Computed values

Q: What does r2SCAN give for YIr3Si2 (space group Imma)?
A: The elastic shear modulus is 115 GPa, the Young's modulus of elasticity is 294 GPa, the Poisson ratio is 0.28, the calculated density is 12.5 g/cm3, the bulk modulus of elasticity is 217 GPa and the universal anisotropic index is 0.20.

Q: What does r2SCAN give for Al3Ir4Ti (space group I4/mmm)?
A: The bare plasma frequency ωpl is 4.98 eV, the vF,rms is 6.91 ×10⁵ m/s, the ρλ is 14.1 ×10⁻¹⁶ Ω m², the minimum plasma frequency is 2.96 eV, the largest principal plasma frequency is 7.55 eV and the resistivity–mean free path product along the best axis is 5.96 ×10⁻¹⁶ Ω m².

Q: What does r²SCAN+rVV10 give for Br5CaCdRb (space group C2/c)?
A: The atomic volume is 35.5 A^3/atom.

Task: estimate the OFR2 result for As4MgO8 (space group P-1).
Answer: computed band-gap energy 1.50 eV

Q: What does r2SCAN give for KS3Sn (space group P-1) ((001) plane strained biaxially by -1.5%)?
A: The strain-induced change in total energy is 1.218 meV per atom and the mean biaxial stress (tension positive) is -0.463 GPa.

Task: estimate the r²SCAN+rVV10 result for CaCeK2Se4 (space group P2/m).
Answer: electron effective mass 35.00 m0

Task: estimate the r²SCAN+U result for H3NiO7STb (space group P2_12_12_1).
Answer: avg. Bader charge (Tb) 2.32 e, avg. Bader charge (Ni) 1.37 e, avg. Bader charge (H) 0.58 e, avg. Bader charge (S) 4.10 e and avg. Bader charge (O) -1.36 e

Task: estimate the r2SCAN result for C3N3Sn2Ti8 (space group P-3m1).
Answer: interband ε2 at 0.5 eV 64, interband ε2 at 0.75 eV 47, interband ε2 at 1 eV 41, interband ε2 at 1.25 eV 32, interband ε2 at 1.5 eV 30 and interband ε2 at 2 eV 25

Q: What does G0W0@HSE06 with spin-orbit coupling give for PbGe3TeSe3 (space group Pm-3m) (start: HSE06)?
A: The energy margin of the class assignment at the G0W0 level is 0.07 eV, the signed inversion gap at the G0W0 level (negative when bands are inverted) is -0.55 eV and the lasting inversion energy from one-shot GW is -0.07 eV.

Q: What does r2SCAN give for B2BaLi4N4 (space group P-1)?
A: The atomic volume is 11.5 A^3/atom.

Q: What does r2SCAN give for Al2La3Mg (space group P-3m1)?
A: The formation energy from the elements is -0.31 eV per atom.

Q: What does PET-MAD-S 1.6 (machine-learned potential) give for Ti3Cu (space group Pm-3n)?
A: The lowest optical phonon frequency at Γ (imaginary shown as negative) is 141.6 cm-1.

Q: What does HSEsol give for a two-dimensional (2D) nanosheet of PdTe8TiZr2?
A: The E_vac − E_VBM is 4.91 eV.

Task: estimate the r²SCAN+rVV10 result for HfNbSe4 (space group C2/m).
Answer: bare plasma frequency ωpl 3.27 eV, vF,rms 4.95 ×10⁵ m/s, ρλ 23.5 ×10⁻¹⁶ Ω m², minimum plasma frequency 1.16 eV, largest principal plasma frequency 4.17 eV and resistivity–mean free path product along the best axis 15.0 ×10⁻¹⁶ Ω m²

Task: estimate the LDA result for As5B3GaIn (space group Cm) (remark: doubtful: the gap is so narrow that the bands may be inverted).
Answer: hole eff. mass (directional harmonic avg.) 0.254 m0

Q: What does r2SCAN give for H16Ru3Sr5 (space group R3m)?
A: The computed band-gap energy is 1.35 eV.

Q: What does r2SCAN give for Cu3Au3Zn (space group P63/m)?
A: The Cu 3d partial density of states at the Fermi level per eV per Cu atom is 0.097, the Au 5d partial density of states at the Fermi level per eV per Au atom is 0.066 and the Zn 3d partial density of states at the Fermi level per eV per Zn atom is 0.005.

Q: What does r2SCAN give for Mg2In3Ga2 (space group P-1)?
A: The average Bader volume of Mg is 7.7 Å3, the average Bader volume of In is 29.2 Å3 and the average Bader volume of Ga is 27.4 Å3.

Task: estimate the r2SCAN result for Na2ScPuS4 (space group P2/m).
Answer: effective mass of holes at 4° to the a-axis 8.4 m0, effective mass of holes in the b direction 24 m0 and hole effective mass mh* at 4° from the (001) normal 40 m0

Task: estimate the r2SCAN result for AlIO6Pb (space group P312).
Answer: specific isochoric heat capacity cv at T = 298 K 0.353 kJ/(kg K)

Task: estimate the r²SCAN+U result for Cu3LaO6Sr2 (space group P4/mmm).
Answer: E_hull 36 meV per atom and calculated density 5.75 g/cm3

Q: What does r2SCAN give for Be2F8LaRb (space group R-3)?
A: The atomic volume is 14.5 A^3/atom.

Q: What does r2SCAN give for Ag2AlF7Zn weberite(001) surface (terminated by F over 2 F, from the bulk band edges)?
A: The E_vac − E_VBM is 7.06 eV.

Q: What does r2SCAN give for the (0001) surface of LiLa2Mg3 (space group R-3m)?
A: The electron work function is 2.53 eV.

Task: estimate the r2SCAN result for LaO6RuSc (space group P312).
Answer: interband ε2 at 0.5 eV 13, interband ε2 at 0.75 eV 0.37, interband ε2 at 1 eV 0.04, interband ε2 at 1.25 eV 1.4, interband ε2 at 1.5 eV 1.5 and interband ε2 at 2 eV 2.3

Q: What does r²SCAN with HSE06 band edges give for a N vacancy in LaMg2N4Nb (space group Pmn2_1) (Wyckoff position 4b at (0.22, 0.66, 0.61)) (remark: further charges may be stable)?
A: The full width at half maximum of the emission band at room temperature for electron capture at charge +2 is 0.43 eV.

Q: What does r²SCAN+rVV10 with HSE06 band edges give for a Sn antisite on the Se site in α-tin selenide?
A: The 0–0 transition energy for hole capture starting from charge state -1 is 0.53 eV, the Franck-Condon shift dFC for capture of a hole by a center of charge -1 is 0.15 eV, the avg. phonon energy (h⁺ capture at q = -1) is 13 meV and the peak photon energy emitted if hole capture by the -1 charge state is radiative is 0.39 eV.

Task: estimate the SevenNet-0 (machine-learned potential) result for Mn3Ge (space group P63/mmc) (+2.4% uniaxial strain along [1-100], other dimensions held).
Answer: strain-induced change in total energy 4.227 meV per atom and longitudinal stress in uniaxial tension (+) or compression (−) 4.530 GPa

Q: What does r2SCAN give for Nb2Si6Ti (space group C222)?
A: The average energy of a set of vacancies is 2.80 eV.

Q: What does r2SCAN give for PdPtF6 (space group R-3) (at 600 K)?
A: The median free path ℓ of the phonons that carry heat is 14 nm, the median vg (heat carriers) is 2.7 km s⁻¹ and the κ-weighted median phonon relaxation time is 5.0 ps.

Task: estimate the r²SCAN+U result for BaCoO5Sr2 (space group I4/mcm).
Answer: Ba phonon band center 96 cm-1, Sr phonon band center 139 cm-1, Co phonon band center 307 cm-1 and O phonon band center 341 cm-1

Task: estimate the r²SCAN+U, Reuss's bound at 300 K result for BaGd2NiO5 (space group Immm).
Answer: Reuss-averaged bulk modulus at room temperature from r2SCAN with a Hubbard U correction 133.2 GPa